First-principles data

Crystal & Space group & System & Theory & Result \\
\hline
ScOBr & Pmmn & gap: own, wavelength: 589, thickness: 500 & r²SCAN+D4 & calculated optical absorption edge minus bandgap 0.36 eV; calculated Kane energy E_P of the lowest direct interband transition 0.21 eV; variation of the optical absorption onset with polarisation 0.25 eV; α(589 nm) 0.00 per μm; maximum theoretical power conversion efficiency (PCE) of a solar absorber layer 500 nm thick 0.0 %; refractive index at a wavelength of 589 nm 2.08 \\
Cs3Sn2Br9 & No. 156 & gap: HSE06, wavelength: 589, thickness: 50 & an independent-particle absorption spectrum (r²SCAN, shifted to HSE06's gap) & calculated optical absorption edge minus bandgap 0.15 eV; refractive index at a wavelength of 589 nm 1.60; birefringence value (Δn) at λ = 589 nm 0.935 \\
KGa2I3Br4 & No. 1 & gap: HSE06, wavelength: 589, thickness: 500 & an independent-particle absorption spectrum (r²SCAN+rVV10, shifted to HSE06's gap) & calculated optical absorption edge minus bandgap 0.11 eV; refractive index at a wavelength of 589 nm 1.98; birefringence value (Δn) at λ = 589 nm 0.078 \\